## C6H10INPbS2 in P-1
HSE06+D3 results
unit cell volume: 536.3 Å³
number of formula units Z: 2